Computed values

inverse perovskite Ba₃SiO, (001)-oriented surface, terminated by 2 Ba over Ba, from the bulk band edges
functional: r²SCAN+rVV10
surface electron affinity (EA): 1.44 eV

ZnAl2Se3S (P1), (001) surface, ending in half a plane of Al over 2 Se, from the bulk band edges
functional: r2SCAN meta-GGA
surface electron affinity (EA): 3.61 eV